Calculated properties

When orthorhombic TaTi3C4 (Cmmm) is calculated with r2SCAN meta-GGA, the electric field gradient Vzz at Ta is 1.51 ×10²¹ V/m², the quadrupole asymmetry parameter for tantalum is 0.47, the Ta quadrupolar coupling constant CQ (absolute value) is 116 MHz and the highest pure quadrupole resonance frequency of tantalum is 24.3 MHz. We ran r2SCAN meta-GGA on Ti3Ta3Ir2 (R32) and found that its Ti 3d PDOS at EF (states/eV/Ti atom) is 0.65, its Ta 5d PDOS at EF (states/eV/Ta atom) is 0.54 and its Ir 5d PDOS at EF (states/eV/Ir atom) is 0.33. When As on the W site (As_W) in a-W25O75 (site-averaged) is calculated with HSE06 hybrid DFT (remark: this method failed its lab check; a learned potential made the glass), the (0/-) acceptor level above the valence band is 1.20 eV, the (0/-) acceptor level below the conduction band is 2.56 eV, the (2-/3-) triple acceptor level above the valence band is 2.77 eV, the (2-/3-) triple acceptor level below the conduction band is 1.00 eV, the (-/3-) transition level above the valence band is 3.19 eV and the (-/3-) transition level below the conduction band is 0.58 eV. We ran r2SCAN meta-GGA on PtAg (Pmmn) and found that its spectral reflectance R(λ) at 450 nm is 52 %, its spectral reflectance R(λ) at 550 nm is 61 %, its spectral reflectance R(λ) at 633 nm is 66 % and its spectral reflectance R(λ) at 650 nm is 67 %. We ran r²SCAN+U on triclinic U3CuO10 (P-1) and found that its Cu spin moment magnitude (with SOC) is 0.72 Bohr magnetons. When BiUVO6 (P-31c) is calculated with r²SCAN+U, the electric field gradient Vzz at Bi is -5.36 ×10²¹ V/m², the quadrupole asymmetry parameter for bismuth is 0.00, the Bi quadrupolar coupling constant CQ (absolute value) is 54.7 MHz, the highest pure quadrupole resonance frequency of bismuth is 9.12 MHz, the electric field gradient Vzz at V is 7.22 ×10²¹ V/m² and the quadrupole asymmetry parameter for vanadium is 0.00. When orthorhombic Zn7Cu2Pd2 (Imm2) is calculated with r2SCAN meta-GGA, the free-carrier plasma energy without interband screening is 6.96 eV, the minimum unscreened plasma energy over polarizations is 6.42 eV, the position of the lowest plasmon resonance is 12.84 eV, the plasmonic quality factor −ε1/ε2 at 633 nm is 1.0, the αs (opaque sample) is 26 % and the visible light transmission (VLT) through a 10 nm film is 31 %. When the orthorhombic Co2LaAsN (100) surface (Cmcm) (Co2LaAsN termination above Co2LaAsN) is calculated with r2SCAN meta-GGA, the out-of-plane displacement of outer lanthanum atoms (positive away from the slab centre) is -0.22 Å, the out-of-plane displacement of outer arsenic atoms (positive away from the slab centre) is 0.10 Å, the out-of-plane displacement of outer cobalt atoms (positive away from the slab centre) is -0.18 Å and the out-of-plane displacement of outer nitrogen atoms (positive away from the slab centre) is -0.12 Å.